First-principles data

Pd8Ga2Ge (space group C2/m) by r²SCAN → mean Bader charge (Pd) -0.24 e, mean Bader charge (Ga) 0.68 e, mean Bader charge (Ge) 0.54 e
SrCaO2 (space group P-3m1), P-3m1-ordered, unlike-pair fraction 38% by PBEsol → energy relative to the P-3m1 order with 25% unlike pairs -0.563 meV/atom
CsRbPbS2 (space group C2/m) by r2SCAN+rVV10 → electron density of states mass 1.1 m_e, effective density of conduction states at 300 K 2.9e+19 per cm³, distance to the next conduction band 1.43 eV, hole mass 1.8 m_e, hole density of states mass 3.8 m_e, effective density of valence states at 300 K 1.8e+20 per cm³
SrIn2Al2 (space group I4/mmm) by r²SCAN → permittivity at 633 nm (ε1) 0.57, permittivity at 633 nm (ε2) 30
Co2AlSi (space group Fm-3m), (110)-oriented surface, slab thickness = 5.9 Å by PBEsol → work function 4.94 eV
modified spinel zinc silicate by r²SCAN → elastic constant (C11) 341 GPa, elastic constant (C12) 120 GPa, elastic constant (C13) 150 GPa, elastic constant (C22) 346 GPa, elastic constant (C23) 137 GPa, elastic constant (C33) 227 GPa
TiIr2Ga (space group I4/mmm) by PET-MAD-S 1.6 (machine-learned potential) (remark: without LO-TO splitting) → top optical phonon 265 cm⁻¹
C28H8F10S4 (space group P-1) by r2SCAN+rVV10 → gap slope with pressure -73.9 meV/GPa, calculated gap slope with log volume 1.09 eV, calculated least direct gap slope with log volume 0.72 eV, hydrostatic bulk modulus 14.7 GPa